Crystal, Symmetry, Theory, Main component Vzz of the chlorine EFG tensor [10²¹ V/m²], ηQ(Cl), ν_NQR(³⁵Cl) [MHz], ³⁵Cl NQCC [MHz]
AlSeCl7, "R3m, no. 160", r2SCAN+D4, 36.64, 0.01, 36.19, 72.38